Calculations on UH2I2Cl2 (C2/m, no. 12) with r²SCAN+rVV10 yield a centroid of the occupied I 5p PDOS (E_VBM = 0) of -2.25 eV, a per-atom electron population of the occupied Cl(3p) states of 5.2 and a centroid of the occupied Cl 3p PDOS (E_VBM = 0) of -3.05 eV.
Calculations on Ge7Si25 (P1) with HSE06 yield a theoretical smallest direct gap of 1.18 eV and a theoretical band gap in the presence of spin-orbit coupling of 1.03 eV.
With r²SCAN+rVV10, we obtain for Rb2Mg3Cl8 (C2/m, no. 12) a nearest-neighbour Mg–Cl distance of 2.47 Å and a nearest-neighbour Rb–Cl distance of 3.16 Å.
With r²SCAN, we obtain for Nb5Ge3C (P63/mcm) a K_0 of 194 GPa.
With r²SCAN, we obtain for Sc2OsNi (P4/mmm) a mean carrier speed at the Fermi energy of 4.943 10⁵ m/s.
Calculations on KLi(NH2)2 (Pnma) with r²SCAN+rVV10 yield a C11 of 47.2 GPa, a C12 of 9.1 GPa, a C13 of 18.8 GPa, a C22 of 66.7 GPa, a C23 of 14.6 GPa and a C33 of 45.1 GPa.
Calculations on V2GaC (R-3m, no. 166) with BLYP (remark: doubtful: it includes the strain energy of another functional's geometry) yield a total energy with respect to the R3m structure of 42.95 meV per atom.
With HSE06, we obtain for Sr2MnGaTe5 (Cmc21, no. 36) a theoretical band gap E_g of 0.0 eV.
Calculations on Rb5TaTl2As4 (Pnma, no. 62) with r²SCAN+rVV10 shifted to the HSE06 gap yield a long-wavelength index of refraction of 2.65, a high-frequency dielectric constant of 7.04, a refractive index n (λ = 589 nm) of 3.46, a Δn (long-wavelength limit) of 0.144, a 589 nm birefringence of 0.573 and a direct absorption onset at α = 1 μm⁻¹ of 2.14 eV.
With GGA-PBEsol, we obtain for MgCd2HgSe4 (Pmm2, no. 25) a K_0 of 50 GPa.
With r²SCAN+rVV10 with HSE06 band edges, we obtain for Pbcn MgTe2O5(010) on R-3m RbErS2(0001) (remark: 4f levels left out) a valence band offset ΔE_v (positive if lower in RbErS2) of -2.61 eV and a conduction band offset ΔE_c (positive if lower in RbErS2) of -2.50 eV.
With PBEsol+DMFT, we obtain for SrRuO3 (SRO) (Imma, no. 74) a maximum PM-phase persistent d-shell moment of 1.209 μB, a largest instantaneous d-shell magnetic moment of 1.851 μB and a m*/m_band of 2.575.
Calculations on Li3AuTl2 (P3m1, no. 156) with r²SCAN yield an average volume per atom of 19 Å3/atom.
Calculations on InAl2N3 (Cc, no. 9) with r²SCAN yield a vibrational Helmholtz free energy at 50 K of 86 meV per atom, a vibrational Helmholtz free energy at 100 K of 85 meV per atom, a vibrational Helmholtz free energy at 200 K of 79 meV per atom, a vibrational Helmholtz free energy at 298 K of 68 meV per atom, a vibrational Helmholtz free energy at 600 K of 2 meV per atom and a vibrational Helmholtz free energy at 1000 K of -139 meV per atom.
Calculations on WC-type MoP (10-10) deposited on tetragonal Pb2ZrTiO6 (100) [perovskite (110)] with r²SCAN+rVV10 with HSE06 band edges (remark: this method failed a lab check: a barrier's change between two metals on one substrate) yield a Schottky barrier height for holes of 2.80 eV.
Calculations on Fr2S3 (Cmc21, no. 36) with r²SCAN+rVV10 yield an average electron effective mass of 0.65 m₀.
With r²SCAN, we obtain for Cl_i in glassy SiNO (atomic ratio Si:N:O = 40:40:20) (arithmetic mean over sites) (remark: the same calculation in HSE06 failed its lab check in oxides; a learned potential made the glass) a (+1/0) charge transition level above the VBM of 0.31 eV, a (0/-1) charge transition level above the VBM of 0.43 eV and a (+1/-1) charge transition level above the VBM of 0.37 eV.
Calculations on P63/mmc C(0001) on Fdd2 PdF4(110) with r²SCAN+rVV10 with HSE06 band edges (remark: this method failed a lab check: a barrier's change between two metals on one substrate) yield a Schottky barrier height for electrons of 0.958 eV and a Schottky barrier height for holes of 2.00 eV.
Calculations on Ti6PdPt (Pm-3, no. 200) with EAM (force field) yield a lowest zone-center optical phonon frequency (negative if imaginary) of 76.13 1/cm.
Calculations on In3AlP4 (P-43m) with r²SCAN yield an average volume per atom of 24 Å3/atom.
With r²SCAN, we obtain for NbFeSi (Pnma, no. 62) a mean Bader charge on niobium atoms of 1.04 e, a mean Bader charge on iron atoms of -0.09 e and a mean Bader charge on silicon atoms of -0.95 e.
Calculations on C36H38 (P-1, no. 2) with r²SCAN+rVV10 shifted to the HSE06 gap yield a n(589 nm) at 42° from the b axis of 1.61, a refractive index at 589 nm in a direction 40° from the a axis of 1.78 and a principal index of refraction at λ = 589 nm with vibration direction 35° from c of 2.30.
With r²SCAN+rVV10, we obtain for Cmcm TiSi2(010) on Fd-3m Bi2Ir2O7(100) an interface separation energy of 2.76 J/m², a shortest nearest-neighbor distance across the interface of 1.76 Å and a contact potential V_c of -0.664 eV.
Calculations on N_O (site 1 of 3) in Ca2Co3O8 (C2/m, no. 12) (1 of 16 replaced) with HSE12s yield a near-Fermi-level density of states (DOS, window half-width ≈ 0.4 eV) of 0.000 states/eV per atom, a total spin moment m_s of the cell of 7 μB and a maximum spin magnetic moment on a single atom of 1.068 μB.